First-principles data

At the r²SCAN+U level, Nd2NiMnO6 double perovskite shows a vibrational entropy (50 K) of 12 J/(mol K), a vibrational entropy (100 K) of 46 J/(mol K), a vibrational entropy (200 K) of 126 J/(mol K), a vibrational entropy (298 K) of 197 J/(mol K), a vibrational entropy (600 K) of 349 J/(mol K) and a vibrational entropy (1000 K) of 471 J/(mol K).
According to r²SCAN+rVV10, K2P3 (Fmmm) has a vibrational entropy (50 K) of 22.0 J/(mol K), a vibrational entropy (100 K) of 63.5 J/(mol K), a vibrational entropy (200 K) of 126.0 J/(mol K), a vibrational entropy (298 K) of 169.5 J/(mol K), a vibrational entropy (600 K) of 252.0 J/(mol K) and a vibrational entropy (1000 K) of 314.5 J/(mol K).
At the r2SCAN meta-GGA level, LaAl3(BO3)4 (R32) shows a vibrational entropy (50 K) of 10 J/(mol K), a vibrational entropy (100 K) of 42 J/(mol K), a vibrational entropy (200 K) of 140 J/(mol K), a vibrational entropy (298 K) of 242 J/(mol K), a vibrational entropy (600 K) of 492 J/(mol K) and a vibrational entropy (1000 K) of 718 J/(mol K).
According to r2SCAN meta-GGA, Ba(N3)Cl (P21/m) has a vibrational entropy (50 K) of 15.5 J/(mol K), a vibrational entropy (100 K) of 49.0 J/(mol K), a vibrational entropy (200 K) of 102.0 J/(mol K), a vibrational entropy (298 K) of 138.5 J/(mol K), a vibrational entropy (600 K) of 210.5 J/(mol K) and a vibrational entropy (1000 K) of 268.0 J/(mol K).
According to r2SCAN meta-GGA, anticotunnite dimagnesium silicide (Mg2Si) has a vibrational entropy (50 K) of 4.8 J/(mol K), a vibrational entropy (100 K) of 21.6 J/(mol K), a vibrational entropy (200 K) of 57.0 J/(mol K), a vibrational entropy (298 K) of 82.8 J/(mol K), a vibrational entropy (600 K) of 132.6 J/(mol K) and a vibrational entropy (1000 K) of 170.1 J/(mol K). In the lab, Mg2Si (Fm-3m) shows a standard entropy of 18 cal/(mol K) (298 K).
According to r2SCAN meta-GGA, Co5MnSe8 (F-43m) has a vibrational entropy (50 K) of 29 J/(mol K), a vibrational entropy (100 K) of 118 J/(mol K), a vibrational entropy (200 K) of 290 J/(mol K), a vibrational entropy (298 K) of 413 J/(mol K), a vibrational entropy (600 K) of 647 J/(mol K) and a vibrational entropy (1000 K) of 823 J/(mol K).
At the r²SCAN+rVV10 level, PH4Br (phosphonium bromide) (P4/nmm) shows a vibrational entropy (50 K) of 15.6 J/(mol K), a vibrational entropy (100 K) of 40.8 J/(mol K), a vibrational entropy (200 K) of 78.0 J/(mol K), a vibrational entropy (298 K) of 105.6 J/(mol K), a vibrational entropy (600 K) of 167.4 J/(mol K) and a vibrational entropy (1000 K) of 225.0 J/(mol K). Measurements on it find a standard entropy of 110 J/(mol K) (298 K).
At the r2SCAN meta-GGA level, Zn4SeS3 (P-43m) shows a vibrational entropy (50 K) of 26.4 J/(mol K), a vibrational entropy (100 K) of 80.8 J/(mol K), a vibrational entropy (200 K) of 177.6 J/(mol K), a vibrational entropy (298 K) of 247.2 J/(mol K), a vibrational entropy (600 K) of 380.0 J/(mol K) and a vibrational entropy (1000 K) of 480.8 J/(mol K).